First-principles data

Formula  Space group  Case  Method  Remark  Result  measured
amorphous Al71Si15Ca14 oxide  -  -  r²SCAN+rVV10  a learned potential made the glass  optical dielectric constant 2.72; ε$_{s}$ 8.56  -
L12 MnNi3  Pm-3m  -  HSE12s  -  theoretical VBM–CBM gap 0.00 eV  band gap 0 eV (ordered fcc, metallic, no gap)
intermetallic Sm$_{3}$Os  No. 62  -  r²SCAN  -  product of resistivity and electron mean free path along the least favourable axis 36.8 ×10⁻¹⁶ Ω m²  -
thallium technetium bromide (Tl$_{2}$TcBr$_{6}$)  No. 225  -  r²SCAN+rVV10  -  NN Tc–Br separation 2.51 Å; NN Tl–Br separation 3.62 Å  -
ScTa5C5  Cm  -  r²SCAN  -  net magnetic moment μ 0.00 μB/atom  -
intermetallic TiNbIr$_{2}$  No. 123  -  r²SCAN  -  rigidity modulus 113 GPa; modulus of elasticity 295 GPa; Poisson's ratio ν 0.31; density ρ 14.2 g/cm3; bulk modulus (K) 260 GPa; A^U 0.33  -
LaNbO4  I41/a  at 600 K  r²SCAN  -  cutoff frequency for 50% of the phonon heat transport in 100 nm grains 70 cm^-1; cutoff frequency for 90% of the phonon heat transport in 100 nm grains 368 cm^-1  -
calcium silver iridium oxide (Ca$_{2}$Ag$_{2}$IrO$_{6}$)  No. 12  -  r²SCAN  -  density ρ 5.45 g/cm3  -
Fe3Al2Si3O12  Ia-3d  -  B3LYP  -  bulk modulus 165 GPa  bulk modulus 174 GPa (almandite garnet, isothermal, high-pressure X-ray diffraction)
barium molybdenum fluoride (BaMoF$_{5}$)  No. 19  -  r²SCAN+U  -  energy above hull (E$_{hull}$) 0.0 meV per atom; density ρ 5.25 g/cm3  -
InAl2P2Sb  Cm  -  PET-OMAD-S (machine-learned potential)  -  lowest optical phonon frequency at Γ (imaginary shown as negative) 63.46 cm^-1  -
Sr6YCr(BO3)6  R-3  at 600 K  r²SCAN+U  -  phononic part of the thermal conductivity 1.4 W/m-K; monoisotopic lattice thermal conductivity 1.4 W/m-K; lattice thermal conductivity at a grain size of 100 nm 1.3 W/m-K; thermal diffusivity of the lattice 0.47 mm²/s; volumetric specific heat at constant volume 2.92 MJ/(m³ K); anharmonic linewidth/frequency (heat-capacity-weighted, %) 5.0  -